I-42d AgGaSe2(110) grown on Fm-3m CaF2(111) by r2SCAN+rVV10 => ideal work of separation (W_sep) 0.358 J m-2, shortest nearest-neighbour distance across the interface 1.84 angstrom, interface dipole Δ 1.08 eV
P63/mmc Ta2AlC(0001) grown on Fm-3m Au(111) by r2SCAN+rVV10 => ideal work of separation (W_sep) 4.12 J m-2, shortest nearest-neighbour distance across the interface 2.67 angstrom, Φ(film) − Φ(substrate) -0.0487 eV
Pnma HfSi(110) grown on P2/c ScNbO4(110) by r2SCAN+rVV10 (remark: this method failed a lab check: work of separation) => ideal work of separation (W_sep) 1.97 J m-2
Ta2MoS6 homobilayer by r2SCAN+rVV10 (remark: this method failed a lab check: work of separation) => work of adhesion (W_ad) 0.363 J m-2
P63/mmc WSe2(0001) grown on Fm-3m Rb2S(111) by r2SCAN+rVV10 => ideal work of separation (W_sep) 0.25 J m-2, shortest nearest-neighbour distance across the interface 3.64 angstrom, interface dipole Δ 1.17 eV
bilayer Bi by r2SCAN+rVV10 => work of adhesion (W_ad) 0.383 J m-2, in-plane interlayer spring constant per unit area (k_∥) 39.3 GPa/nm, interlayer gap d_gap (nucleus to nucleus) 2.66 angstrom
P6422 TaSi2(10-10) grown on Pm-3m YZn(100) by r2SCAN+rVV10 => ideal work of separation (W_sep) 3.12 J m-2, shortest nearest-neighbour distance across the interface 2.67 angstrom, Φ(film) − Φ(substrate) 1.43 eV
P-3m1 PtS2(0001) grown on P63mc CdS(10-10) by r2SCAN+rVV10 => ideal work of separation (W_sep) 0.276 J m-2, shortest nearest-neighbour distance across the interface 3.02 angstrom, interface dipole Δ -0.279 eV
W(110) deposited on KBr(001) by r2SCAN+rVV10 (remark: this method failed a lab check: a work of adhesion's change between two substrates) => separation work 0.45 J m-2, work of adhesion (capped at twice the metal surface energy) 0.45 J m-2, wetting angle θ 152 degrees
Re(0001) deposited on NiGe(210) by r2SCAN+rVV10 => separation work 3.65 J m-2, work of adhesion (capped at twice the metal surface energy) 3.65 J m-2, wetting angle θ 82 degrees, interfacial distance 1.96 angstrom
Al3Sc(111) on TiSi2(001) (C54 structure) by r2SCAN+rVV10 => separation work 2.91 J m-2, work of adhesion (capped at twice the metal surface energy) 2.91 J m-2, wetting angle θ 20 degrees, interfacial distance 2.17 angstrom
Pm-3m TiRu(100) grown on P21/c La2SiO5(010) by r2SCAN+rVV10 (remark: this method failed a lab check: work of separation) => ideal work of separation (W_sep) 1.58 J m-2
Fm-3m GdSb(100) on Fm-3m ZrN(100), fit 2 by r2SCAN+rVV10 => ideal work of separation (W_sep) 1.49 J m-2, shortest nearest-neighbour distance across the interface 2.66 angstrom, Φ(film) − Φ(substrate) 1.94 eV
Pm-3m TbMg(110) on Pnma BaCu2Se2(001) by r2SCAN+rVV10 (remark: this method failed a lab check: work of separation) => ideal work of separation (W_sep) 2.52 J m-2
P63/mmc MoTe2(0001) on R-3m UO2F2(0001) by r2SCAN+rVV10 => ideal work of separation (W_sep) 0.23 J m-2, shortest nearest-neighbour distance across the interface 3.18 angstrom, interface dipole Δ -1.81 eV
Fm-3m TiN(100) grown on R-3m KPrTe2(10-14) by r2SCAN+rVV10 (remark: this method failed a lab check: work of separation) => ideal work of separation (W_sep) 0.566 J m-2
P63/mmc Os(0001) on C2/c SrSiO3(10-1) by r2SCAN+rVV10 (remark: this method failed a lab check: work of separation) => ideal work of separation (W_sep) 0.942 J m-2
C2/c SrGeO3(10-1) grown on I-42d SiO2(110) by r2SCAN+rVV10 => ideal work of separation (W_sep) 1.11 J m-2, shortest nearest-neighbour distance across the interface 1.61 angstrom, interface dipole Δ -0.159 eV
Im-3m Mo(100) on P-6m2 WN(10-10) by r2SCAN+rVV10 => ideal work of separation (W_sep) 3.81 J m-2, shortest nearest-neighbour distance across the interface 2.04 angstrom, Φ(film) − Φ(substrate) -1.23 eV
R-3m RbDyO2(10-14) on I-42d CuGaS2(110) by r2SCAN+rVV10 => ideal work of separation (W_sep) 0.755 J m-2, shortest nearest-neighbour distance across the interface 1.82 angstrom, interface dipole Δ -2.23 eV
I4/mcm SrS2(001) on F-43m BeSe(110) by r2SCAN+rVV10 => ideal work of separation (W_sep) 0.77 J m-2, shortest nearest-neighbour distance across the interface 2.09 angstrom, interface dipole Δ 0.13 eV
Fddd TiSi2(111) grown on C2221 BaNb2O6(001) by r2SCAN+rVV10 (remark: this method failed a lab check: work of separation) => ideal work of separation (W_sep) 1.21 J m-2
Fm-3m VH2(111) grown on P63/m Ba4Ta2O9(0001) by r2SCAN+rVV10 (remark: this method failed a lab check: work of separation) => ideal work of separation (W_sep) 0.23 J m-2
Pm-3m NiAl(110) grown on R-3m RbLuO2(10-14), fit 3 by r2SCAN+rVV10 (remark: this method failed a lab check: work of separation) => ideal work of separation (W_sep) 0.816 J m-2
P63/mmc Ru(10-11) grown on C2/c CaAl4O7(110), fit 2 by r2SCAN+rVV10 (remark: this method failed a lab check: work of separation) => ideal work of separation (W_sep) 1.80 J m-2
P63/mmc Pr(0001) on Pbcn AlTaO4(010) by r2SCAN+rVV10 (remark: this method failed a lab check: work of separation) => ideal work of separation (W_sep) 1.78 J m-2
I4/mmm WSi2(110) grown on Cmc21 Bi2GeO5(100) by r2SCAN+rVV10 (remark: this method failed a lab check: work of separation) => ideal work of separation (W_sep) 1.86 J m-2
Nb3Cl8 homobilayer by r2SCAN+rVV10 => work of adhesion (W_ad) 0.231 J m-2, in-plane interlayer spring constant per unit area (k_∥) 12.3 GPa/nm, interlayer gap d_gap (nucleus to nucleus) 2.955 angstrom
P63/mmc MoS2(0001) on I-42d CdSnP2(110) by r2SCAN+rVV10 => ideal work of separation (W_sep) 0.264 J m-2, shortest nearest-neighbour distance across the interface 3.12 angstrom, interface dipole Δ 0.0699 eV
F-43m AlP(110) grown on Fm-3m CaF2(110), fit 4 by r2SCAN+rVV10 => ideal work of separation (W_sep) 0.842 J m-2, shortest nearest-neighbour distance across the interface 1.75 angstrom, interface dipole Δ 2.39 eV
P63/mmc Na3P(10-11) grown on I-42d AgGaTe2(103) by r2SCAN+rVV10 => ideal work of separation (W_sep) 0.89 J m-2, shortest nearest-neighbour distance across the interface 2.30 angstrom, interface dipole Δ -2.69 eV
P-4m2 Si3Ge(112) [diamond structure (110)] grown on Pbca HfO2(010) by r2SCAN+rVV10 => ideal work of separation (W_sep) 1.85 J m-2, shortest nearest-neighbour distance across the interface 1.71 angstrom, interface dipole Δ 1.48 eV